DFT results

r2SCAN gives La₂Pd₆Al (space group R-3m, No. 166) an elastic constant (C11) of 177 GPa, an elastic constant (C12) of 83.0 GPa, an elastic constant (C13) of 93.6 GPa, an elastic constant (C33) of 151 GPa, an elastic constant (C44) of 32.8 GPa and an elastic constant (C14) of -1.8 GPa.

r2SCAN predicts that Ba2La3Sn4 (space group P21/c) has an elastic constant (C44) of 25.7 GPa, an elastic constant (C55) of 27.1 GPa, an elastic constant (C66) of 34.3 GPa, an elastic constant (C15) of -2.9 GPa, an elastic constant (C25) of -0.4 GPa and an elastic constant (C35) of -1.9 GPa.

r2SCAN gives LaMnCuC (space group P4/nmm, No. 129) an elastic constant (C11) of 163 GPa, an elastic constant (C12) of 73.8 GPa, an elastic constant (C13) of 50.6 GPa, an elastic constant (C33) of 174 GPa, an elastic constant (C44) of 19.4 GPa and an elastic constant (C66) of 77.1 GPa.

r2SCAN gives Ta₅NbSb₂ (space group P-4m2, No. 115) an elastic constant (C11) of 381 GPa, an elastic constant (C12) of 105 GPa, an elastic constant (C13) of 107 GPa, an elastic constant (C33) of 370 GPa, an elastic constant (C44) of 69.8 GPa and an elastic constant (C66) of 71.3 GPa.